Computed values

compound & space group & system & method & remark & midgap formation energy [eV] \\
\hline
CaCo2O4 & Pnma & Cl on O's site, site 4c at 0.3 0.25 0.85, in the growth that favours it most & r2SCAN with HSE06 band edges & further charges may be stable & 3.06 \\